We ran PBEsol on BaSnTi2O6 (Amm2) and found that its cell volume V (20 atoms) is 260.8 Å³. We ran r2SCAN+D3(BJ) on In2TeSe (P3m1) and found that its cell volume V is 261.3 Å³ and its number of formula units Z is 2.